Calculated properties

crystal, space group, system, method, γ [mJ/(mol K²)]
B₄Mn₃, "Immm, #71", under 8 GPa pressure, PBEsol+DMFT, 86.45